r²SCAN gives orthorhombic Zr30In4BCBi18 [Pmc21, No. 26] a total magnetic moment of 0.00 μB per formula unit. PBEsol+SOC gives hexagonal cesium europium telluride CsEuTe2 [P63/mmc, No. 194] (remark: another spin order may be lower) a total magnetic moment of 6.19 μB per formula unit. r²SCAN predicts that trigonal Co-Rh-Ir compound Co8RhIr [P3m1, No. 156] (remark: another spin order may be lower) has a total magnetic moment of 15.25 μB per formula unit. r²SCAN predicts that orthorhombic potassium palladium oxide K2PdO2 [Immm, No. 71] has a total magnetic moment of 0.00 μB per formula unit. WC predicts that rhombohedral Mn-Fe-Al compound MnFe2Al [R-3m, No. 166] has a total magnetic moment of 0.00 μB per formula unit. HSE06 gives Ti2ON2 [P1] a total magnetic moment of 0.00 μB per formula unit. r²SCAN predicts that monoclinic barium magnesium oxide Ba2Mg3O5 [C2/m, No. 12] has a total magnetic moment of 0.00 μB per formula unit. r2SCAN+rVV10 gives triclinic barium aluminum nitride Ba3Al3N5 [P-1, No. 2] a total magnetic moment of 0.00 μB per formula unit.